Simulation summary

Task: estimate the PBEsol result for ScTaP2 [I4_1/amd, No. 141].
Answer: volume 17 Å³/atom

Task: estimate the r2SCAN+rVV10 result for ZnSnP2 (110)/AlInP2 (100) [zincblende (110)].
Answer: work of separation 2.04 J/m², shortest distance across 2.36 Å and interface dipole -0.00146 eV

Task: estimate the PBEsol result for HfTiCo2Pd2In2 [P4mm] (1 + 1 superlattice).
Answer: energy of formation -0.5 eV/atom

Task: estimate the r2SCAN+rVV10 result for Ir (110)/SrIn2O4 (001) (remark: this method failed a lab check: work of separation).
Answer: work of separation 2.10 J/m²

Task: estimate the PET-OMat-S+D3(BJ) (machine-learned potential) result for Zn3Cd2In2S8 [F222, No. 22] (-2.4% biaxial strain in the (001) plane).
Answer: energy relative to the unstrained cell 5.727 meV/atom and mean in-plane stress, positive in tension -1.723 GPa

Task: estimate the r2SCAN with spin–orbit coupling result for conduction electrons in RuSbAs [Pmn2_1, No. 31] (remark: The undoped crystal's own electrons and holes change the coefficient by 10 μV/K or more up to 10¹⁹ per cm³ at 600 K and up to 10²⁰ at 900 K, and the second set's often at heavier doping and lower temperature too. Those values, of which some even have their sign reversed, hang on the gap, and on giving electrons and holes the same relaxation time. r2SCAN usually makes a gap too narrow. HSE06 gives these bands a gap of 0.72 eV).
Answer: highest power factor over relaxation time (300 K) 8.7 ×10¹⁰ W/(m K² s), highest power factor over relaxation time (600 K) 29 ×10¹⁰ W/(m K² s) and highest power factor over relaxation time (900 K) 56 ×10¹⁰ W/(m K² s)

Q: What does r2SCAN+U give for AcMo(PO4)2 [P-3, No. 147]?
A: The sizes of spin moments (with spin-orbit coupling, Mo) is 1.78 μB and the net spin moment (with spin-orbit coupling) is 3.00 μB per formula unit.

Q: What does SevenNet-l3i5 (machine-learned potential) give for full-Heusler MnCo2Sn (+1.5% uniaxial strain along [110])?
A: The lowest optical phonon at the zone centre (negative if imaginary) is 113.5 cm⁻¹.

Task: estimate the r2SCAN+rVV10 result for TlCeTe2 [R-3m, No. 166].
Answer: sizes of spin moments (with spin-orbit coupling, Ce) 1.04 μB

Task: estimate the PBEsol result for Cd2ZnS3 [Cmc2_1, No. 36].
Answer: lowest optical phonon at the zone centre (negative if imaginary) 37.75 cm⁻¹, mean lattice thermal conductivity at 300 K 7.933 W/(m K) and mean lattice thermal conductivity at 300 K with a single isotope of each element 8.269 W/(m K)

Task: estimate the r²SCAN result for Rh5Ir [Amm2, No. 38].
Answer: width of hyperbolic range 0.00 eV and mean interband ε2 from 800 to 2500 nm 75

Q: What does r2SCAN+U+rVV10 give for CaVCl4 [C2/m, No. 12]?
A: The energy above hull is 41 meV/atom and the density is 2.63 g/cm³.